Within PBEsol+SOC, CoTeBr (Pmmn) is found to have a net magnetic moment of 0.00 μB/formula unit.
SrGeN2 (I-42d) was studied in r2SCAN, where its net magnetic moment equals 0.00 μB/formula unit.